[MACE-MPA-0 (machine-learned potential)] Ruddlesden-Popper Ba2SnO4: cell volume V (14 atoms) = 238.2 Å³
[Hartree-Fock] LaInZnTeSe2 [Pm]: conventional cell volume = 483.4 Å³, number of atoms in the cell = 12
[DFT-LDA] Mg2Sc2Cu [I4/mmm]: cell volume = 191.8 Å³, number of formula units Z = 2
[SOGGA] Nb6PdGa [Pm-3]: unit-cell volume (8 atoms) = 133.3 Å³
[r2SCAN+D3] BiCu3S3 [P212121]: unit cell volume = 516.6 Å³, number of formula units Z = 4
[DFT (PBEsol)] Rb2YbCl4 [I4/mmm]: unit cell volume (14 atoms) = 455.1 Å³
[r2SCAN+U] KCoO2 [R-3c]: volume of the conventional unit cell (hexagonal axes) = 1282 Å³, number of atoms in the cell = 72
[r2SCAN meta-GGA] CaLaAgSeTe2 [Cmcm]: cell volume V (Z = 4) = 711.8 Å³
[HSE06 hybrid DFT] Lu8Si5C [I-4]: unit-cell volume = 603.4 Å³, number of formula units Z = 2
[DFT (PBE)] InGa3AlP5 [R3m]: conventional cell volume (hexagonal axes) = 657.7 Å³, number of atoms in the cell = 30, volume per atom = 21.92 Å³
[DFT (PBEsol)] Hf3Si4Ge7 [Cm]: conventional cell volume (Z = 2) = 519.2 Å³, volume per atom = 18.54 Å³
[r2SCAN meta-GGA] ScMo2B4 [Immm]: unit cell volume = 139.9 Å³, number of formula units Z = 2
[r2SCAN+rVV10] Mg2In4Se3S5 [R3m]: conventional cell volume (hexagonal axes) = 987.8 Å³, number of atoms in the cell = 42, volume per atom = 23.52 Å³
[DFT (PBE)] DyFeB3C [Pbam]: volume of the unit cell (Z = 4) = 224.2 Å³
[DFT (PBEsol)] La3P2Se [C2/m]: cell volume V = 322.5 Å³, number of formula units Z = 2
[r2SCAN meta-GGA] ordered FeGa0.5Al0.5 [Pmmm]: unit cell volume = 207.5 Å³, number of atoms in the cell = 16
[PET-OMAD-S (machine-learned potential)] In2NSb [P-4m2]: volume of the unit cell = 94.50 Å³, number of atoms in the cell = 4
[rev-vdW-DF2] PbBeS2 [P3m1]: unit-cell volume (4 atoms) = 89.39 Å³, volume per atom = 22.35 Å³
[r2SCAN meta-GGA] ScBe5 [P6/mmm]: cell volume (Z = 1) = 62.46 Å³, volume per atom = 10.41 Å³
[r2SCAN meta-GGA] Ce3Al4Si6 [P-3m1]: volume of the conventional unit cell (Z = 1) = 272.9 Å³
[r2SCAN+U] Fe2GeO5 [I41/amd]: cell volume V = 386.9 Å³, number of atoms in the cell = 32
[WC] fluorite CdF2: volume of the unit cell (Z = 4) = 157.4 Å³, volume per atom = 13.12 Å³
[DFT (PBEsol)] MgIn2S4 [P-42m]: cell volume = 172.6 Å³, number of atoms in the cell = 7
[HSE06 hybrid DFT] Fe3GaSi2 [P6/mmm]: conventional cell volume (Z = 1) = 84.58 Å³, volume per atom = 14.10 Å³